DFT results

Cu3VTe3Se (R3m); HSE; unit cell volume (hexagonal axes): 616.8 Å³; number of formula units Z: 3
In3GaSbAs3 (R3m); LDA; unit cell volume (hexagonal axes, 24 atoms): 664.5 Å³
Pb2MgNb2O10 (P21); r²SCAN; unit cell volume (30 atoms): 374.4 Å³; volume per atom: 12.48 Å³
ScGaIn6Al2N10 (C2); GGA-PBEsol; unit cell volume (40 atoms): 551.8 Å³
Co4Pd3Ni (Immm); r²SCAN; unit cell volume (16 atoms): 200.5 Å³; volume per atom: 12.53 Å³
Ag2CdSiSe2Te2 (C2); HISS+SOC; unit cell volume (16 atoms): 453.6 Å³; volume per atom: 28.35 Å³
Sc6SbAs3Se2 (C2); PET-OMAD-S (machine-learned potential); unit cell volume: 493.2 Å³; number of formula units Z: 2
PrPt (Cmcm); r²SCAN; unit cell volume: 196.7 Å³; number of atoms in the cell: 8; volume per atom: 24.59 Å³
Th2ScH6 (P-3m1); r²SCAN+rVV10; unit cell volume (9 atoms): 109.4 Å³
PtSiS (Pca21); PET-MAD-S 1.6 (machine-learned potential); unit cell volume (12 atoms): 196.8 Å³
V2Cr2O3F9 (C2); PBE+U; unit cell volume (Z = 2): 412.2 Å³
LaPt2Zn2 (P4/mmm); GGA-PBEsol; unit cell volume (5 atoms): 95.64 Å³
Nb2SnS2Se4 (P3m1); HSE06+D3(BJ); unit cell volume: 186.0 Å³; number of formula units Z: 1
Y4CoZn3 (P4/mmm); r²SCAN; unit cell volume: 175.0 Å³; number of atoms in the cell: 8
CoP4 (Immm); GGA-PBEsol; unit cell volume: 145.0 Å³; number of formula units Z: 2
GaAlP2 (P21/m); r²SCAN+D4; unit cell volume (8 atoms): 164.0 Å³
ZrFeGa5 (P4/mmm); SOGGA; unit cell volume: 108.6 Å³; number of formula units Z: 1; volume per atom: 15.52 Å³
Mg2ZnO3 (I4/mmm); rigid-ion Morse (force field); unit cell volume: 112.4 Å³; number of atoms in the cell: 12
Cd2SnS2Te (P3m1); PET-OMAD-S (machine-learned potential); unit cell volume: 182.7 Å³; number of formula units Z: 1
Cs3Ba2NpO6 (C2/m); r²SCAN; unit cell volume (24 atoms): 523.0 Å³
C2ClNO (P-1); rVV10; unit cell volume: 169.4 Å³; number of formula units Z: 2; volume per atom: 16.94 Å³
ErTlSeTe (R3m); GGA-PBE; unit cell volume (hexagonal axes, Z = 3): 385.0 Å³; volume per atom: 32.08 Å³
CaMo3(BO3)4 (C2); r²SCAN+U; unit cell volume: 438.0 Å³; number of atoms in the cell: 40
Th2PaTc2 (R-3); r²SCAN; unit cell volume (hexagonal axes, Z = 9): 1072 Å³